| Formula | Symmetry | Functional | Result |
|---|---|---|---|
| Tl2CaP4O12 | I-4 | r2SCAN | conduction-band density-of-states effective mass 3.3 m_0; 300 K effective density of conduction-band states NC 1.5e+20 cm⁻³; energy distance from the lowest conduction band to the next 0.56 eV; valence-band hole effective mass 2.5 m_0; effective hole mass for density of states calculations 2.5 m_0; effective DOS Nv (T = 300 K) 1e+20 cm⁻³ |
| AgTeO₃ | P2₁/c, no. 14 | r2SCAN | conduction-band density-of-states effective mass 1.1 m_0; 300 K effective density of conduction-band states NC 2.8e+19 cm⁻³; energy distance from the lowest conduction band to the next 0.11 eV; valence-band hole effective mass 6.2 m_0; effective hole mass for density of states calculations 11 m_0; effective DOS Nv (T = 300 K) 9.3e+20 cm⁻³ |
| LiTlPbF₄ | P2₁/m, no. 11 | r2SCAN | conduction-band density-of-states effective mass 2.5 m_0; 300 K effective density of conduction-band states NC 9.9e+19 cm⁻³; energy distance from the lowest conduction band to the next 0.08 eV; valence-band hole effective mass 4.6 m_0; effective hole mass for density of states calculations 11 m_0; effective DOS Nv (T = 300 K) 9e+20 cm⁻³ |
| CaNbWO₆ | Pc, no. 7 | r²SCAN+U | conduction-band density-of-states effective mass 5.0 m_0; 300 K effective density of conduction-band states NC 2.8e+20 cm⁻³; spacing of the two lowest conduction bands in the spin channel of the CBM 0.17 eV; valence-band hole effective mass 2.0 m_0; effective hole mass for density of states calculations 3.6 m_0; effective DOS Nv (T = 300 K) 1.7e+20 cm⁻³ |
| Ag₂CuBr₃ | P3m1, no. 156 | r²SCAN+rVV10 | conduction-band density-of-states effective mass 0.21 m_0; 300 K effective density of conduction-band states NC 2.4e+18 cm⁻³; energy distance from the lowest conduction band to the next 1.93 eV; valence-band hole effective mass 1.9 m_0; effective hole mass for density of states calculations 3.8 m_0; effective DOS Nv (T = 300 K) 1.9e+20 cm⁻³ |
| C₈H₈N₁₈O₈ | P-1, no. 2 | r²SCAN+rVV10 | conduction-band density-of-states effective mass 20 m_0; 300 K effective density of conduction-band states NC 2.2e+21 cm⁻³; energy distance from the lowest conduction band to the next 0.02 eV; valence-band hole effective mass 5.9 m_0; effective hole mass for density of states calculations 7.3 m_0; effective DOS Nv (T = 300 K) 5e+20 cm⁻³ |
| Gd3Al5O12 | Ia-3d | r2SCAN | conduction-band density-of-states effective mass 1.9 m_0; 300 K effective density of conduction-band states NC 6.8e+19 cm⁻³; spacing of the two lowest conduction bands in the spin channel of the CBM 0.11 eV; valence-band hole effective mass 19 m_0; effective hole mass for density of states calculations 14 m_0; effective DOS Nv (T = 300 K) 1.3e+21 cm⁻³ |
| RaHBr | P4/nmm, no. 129 | r²SCAN+rVV10 | conduction-band density-of-states effective mass 0.51 m_0; 300 K effective density of conduction-band states NC 9.1e+18 cm⁻³; energy distance from the lowest conduction band to the next 0.53 eV; valence-band hole effective mass 1.4 m_0; effective hole mass for density of states calculations 2.5 m_0; effective DOS Nv (T = 300 K) 1e+20 cm⁻³ |
| Ba₂LaAg₅S₆ | C2/m, no. 12 | r2SCAN | conduction-band density-of-states effective mass 0.85 m_0; 300 K effective density of conduction-band states NC 2e+19 cm⁻³; energy distance from the lowest conduction band to the next 0.57 eV; valence-band hole effective mass 1.4 m_0; effective hole mass for density of states calculations 1.4 m_0; effective DOS Nv (T = 300 K) 4.2e+19 cm⁻³ |
| C₄H₁₂Cu₃N₂₀ | P-1, no. 2 | r²SCAN+rVV10 | conduction-band density-of-states effective mass 11 m_0; 300 K effective density of conduction-band states NC 9.3e+20 cm⁻³; spacing of the two lowest conduction bands in the spin channel of the CBM 0.03 eV; valence-band hole effective mass 15 m_0; in-plane effective mass of holes 11 m_0; effective hole mass for density of states calculations 8.5 m_0 |
| La3Ga2AlO9 | P-3m1 | r2SCAN | conduction-band density-of-states effective mass 0.97 m_0; 300 K effective density of conduction-band states NC 2.4e+19 cm⁻³; energy distance from the lowest conduction band to the next 0.00 eV; valence-band hole effective mass 1.7 m_0; effective hole mass for density of states calculations 7.6 m_0; effective DOS Nv (T = 300 K) 5.3e+20 cm⁻³ |
| Cu₂CrSiS₄ | I-42m, no. 121 | r2SCAN | conduction-band density-of-states effective mass 2.1 m_0; 300 K effective density of conduction-band states NC 7.5e+19 cm⁻³; spacing of the two lowest conduction bands in the spin channel of the CBM 1.49 eV; valence-band hole effective mass 0.69 m_0; effective hole mass for density of states calculations 0.90 m_0; effective DOS Nv (T = 300 K) 2.1e+19 cm⁻³ |
| PbFeCl₅ | C2/c, no. 15 | r²SCAN+U+rVV10 | conduction-band density-of-states effective mass 17 m_0; 300 K effective density of conduction-band states NC 1.7e+21 cm⁻³; spacing of the two lowest conduction bands in the spin channel of the CBM 0.00 eV; valence-band hole effective mass 0.66 m_0; effective hole mass for density of states calculations 2.8 m_0; effective DOS Nv (T = 300 K) 1.2e+20 cm⁻³ |
| LiTl₂TiBr₆ | C2/m, no. 12 | r²SCAN+U+rVV10 | conduction-band density-of-states effective mass 4.8 m_0; 300 K effective density of conduction-band states NC 2.7e+20 cm⁻³; spacing of the two lowest conduction bands in the spin channel of the CBM 0.06 eV; valence-band hole effective mass 4.0 m_0; effective hole mass for density of states calculations 3.5 m_0; effective DOS Nv (T = 300 K) 1.6e+20 cm⁻³ |
| Na2EuIO6 | P21/c | r2SCAN | conduction-band density-of-states effective mass 11 m_0; 300 K effective density of conduction-band states NC 9e+20 cm⁻³; spacing of the two lowest conduction bands in the spin channel of the CBM 0.00 eV; energy separation to the opposite-spin conduction band minimum 2.65 eV; valence-band hole effective mass 2.9 m_0; effective hole mass for density of states calculations 2.0 m_0 |
| C₃₄H₂₀N₂O₈ | P-1, no. 2 | r²SCAN+rVV10 | conduction-band density-of-states effective mass 8.6 m_0; 300 K effective density of conduction-band states NC 6.3e+20 cm⁻³; energy distance from the lowest conduction band to the next 0.72 eV; valence-band hole effective mass 4.2 m_0; effective hole mass for density of states calculations 5.3 m_0; effective DOS Nv (T = 300 K) 3e+20 cm⁻³ |
| MgNiSiO4 | Pnma | r²SCAN+U | conduction-band density-of-states effective mass 12 m_0; 300 K effective density of conduction-band states NC 1e+21 cm⁻³; spacing of the two lowest conduction bands in the spin channel of the CBM 0.00 eV; valence-band hole effective mass 4.0 m_0; effective hole mass for density of states calculations 3.7 m_0; effective DOS Nv (T = 300 K) 1.8e+20 cm⁻³ |
| C₁₅H₁₃ClN₄O | P-1, no. 2 | r²SCAN+rVV10 | conduction-band density-of-states effective mass 13 m_0; 300 K effective density of conduction-band states NC 1.2e+21 cm⁻³; energy distance from the lowest conduction band to the next 0.12 eV; valence-band hole effective mass 6.5 m_0; effective hole mass for density of states calculations 8.7 m_0; effective DOS Nv (T = 300 K) 6.4e+20 cm⁻³ |
| TlPuSn₂Br₈ | P2/m, no. 10 | r²SCAN+rVV10 | conduction-band density-of-states effective mass 13 m_0; 300 K effective density of conduction-band states NC 1.2e+21 cm⁻³; spacing of the two lowest conduction bands in the spin channel of the CBM 0.03 eV; energy separation to the opposite-spin conduction band minimum 1.19 eV; valence-band hole effective mass 47 m_0; effective hole mass for density of states calculations 8.8 m_0 |
| CaHfIrO₆ | P-31c, no. 163 | r2SCAN | conduction-band density-of-states effective mass 4.6 m_0; 300 K effective density of conduction-band states NC 2.5e+20 cm⁻³; spacing of the two lowest conduction bands in the spin channel of the CBM 0.00 eV; valence-band hole effective mass 4.5 m_0; effective hole mass for density of states calculations 4.3 m_0; effective DOS Nv (T = 300 K) 2.2e+20 cm⁻³ |
| CsSnVBr₆ | P312, no. 149 | r²SCAN+U+rVV10 | conduction-band density-of-states effective mass 12 m_0; 300 K effective density of conduction-band states NC 1.1e+21 cm⁻³; spacing of the two lowest conduction bands in the spin channel of the CBM 2.30 eV; valence-band hole effective mass 11 m_0; effective hole mass for density of states calculations 15 m_0; effective DOS Nv (T = 300 K) 1.4e+21 cm⁻³ |
| CsNiCoCl₆ | P312, no. 149 | r²SCAN+U+rVV10 | conduction-band density-of-states effective mass 21 m_0; 300 K effective density of conduction-band states NC 2.4e+21 cm⁻³; spacing of the two lowest conduction bands in the spin channel of the CBM 0.00 eV; energy separation to the opposite-spin conduction band minimum 0.01 eV; valence-band hole effective mass 6.2 m_0; effective hole mass for density of states calculations 7.2 m_0 |
| Ti₃Pt₄As₄ | I-42m, no. 121 | r2SCAN | conduction-band density-of-states effective mass 1.1 m_0; 300 K effective density of conduction-band states NC 3e+19 cm⁻³; energy distance from the lowest conduction band to the next 0.00 eV; valence-band hole effective mass 0.95 m_0; effective hole mass for density of states calculations 1.0 m_0; effective DOS Nv (T = 300 K) 2.7e+19 cm⁻³ |
| KY(NH₂)₄ | C2/c, no. 15 | r2SCAN | conduction-band density-of-states effective mass 0.49 m_0; 300 K effective density of conduction-band states NC 8.7e+18 cm⁻³; energy distance from the lowest conduction band to the next 1.34 eV; valence-band hole effective mass 6.8 m_0; effective hole mass for density of states calculations 12 m_0; effective DOS Nv (T = 300 K) 1e+21 cm⁻³ |
| CaIn6Te10 | C2 | r²SCAN+rVV10 | conduction-band density-of-states effective mass 1.1 m_0; 300 K effective density of conduction-band states NC 3e+19 cm⁻³; energy distance from the lowest conduction band to the next 0.11 eV; valence-band hole effective mass 0.96 m_0; effective hole mass for density of states calculations 1.1 m_0; effective DOS Nv (T = 300 K) 3e+19 cm⁻³ |
| LiCa₂LaSe₄ | P2/m, no. 10 | r²SCAN+rVV10 | conduction-band density-of-states effective mass 0.72 m_0; 300 K effective density of conduction-band states NC 1.5e+19 cm⁻³; energy distance from the lowest conduction band to the next 1.55 eV; valence-band hole effective mass 1.0 m_0; effective hole mass for density of states calculations 1.4 m_0; effective DOS Nv (T = 300 K) 4.2e+19 cm⁻³ |
| NaCaTmF₆ | P3, no. 143 | r2SCAN | conduction-band density-of-states effective mass 0.57 m_0; 300 K effective density of conduction-band states NC 1.1e+19 cm⁻³; energy distance from the lowest conduction band to the next 0.89 eV; valence-band hole effective mass 8.5 m_0; effective hole mass for density of states calculations 23 m_0; effective DOS Nv (T = 300 K) 2.8e+21 cm⁻³ |
| ordered Hf₀.₅Zr₀.₅GeO₄ | I-4m2, no. 119 | r2SCAN | conduction-band density-of-states effective mass 0.56 m_0; 300 K effective density of conduction-band states NC 1e+19 cm⁻³; energy distance from the lowest conduction band to the next 0.66 eV; valence-band hole effective mass 2.6 m_0; effective hole mass for density of states calculations 4.3 m_0; effective DOS Nv (T = 300 K) 2.2e+20 cm⁻³ |
| K₃PuSi₂O₇ | Cmcm, no. 63 | r2SCAN | conduction-band density-of-states effective mass 0.63 m_0; 300 K effective density of conduction-band states NC 1.3e+19 cm⁻³; spacing of the two lowest conduction bands in the spin channel of the CBM 0.02 eV; energy separation to the opposite-spin conduction band minimum 0.07 eV; effective hole mass for density of states calculations 27 m_0; effective DOS Nv (T = 300 K) 3.6e+21 cm⁻³ |
| C₁₆H₁₇NO₂S | P2₁, no. 4 | r²SCAN+rVV10 | conduction-band density-of-states effective mass 6.8 m_0; 300 K effective density of conduction-band states NC 4.5e+20 cm⁻³; energy distance from the lowest conduction band to the next 0.00 eV; valence-band hole effective mass 25 m_0; effective hole mass for density of states calculations 11 m_0; effective DOS Nv (T = 300 K) 9.3e+20 cm⁻³ |
| Cr₂VS₄ | Cm, no. 8 | r2SCAN | conduction-band density-of-states effective mass 2.4 m_0; 300 K effective density of conduction-band states NC 9.5e+19 cm⁻³; spacing of the two lowest conduction bands in the spin channel of the CBM 0.17 eV; valence-band hole effective mass 2.5 m_0; effective hole mass for density of states calculations 3.5 m_0; effective DOS Nv (T = 300 K) 1.7e+20 cm⁻³ |
| LiCo₂O₄ | C2/c, no. 15 | r²SCAN+U | conduction-band density-of-states effective mass 8.4 m_0; 300 K effective density of conduction-band states NC 6.1e+20 cm⁻³; spacing of the two lowest conduction bands in the spin channel of the CBM 0.00 eV; valence-band hole effective mass 3.3 m_0; effective hole mass for density of states calculations 3.7 m_0; effective DOS Nv (T = 300 K) 1.8e+20 cm⁻³ |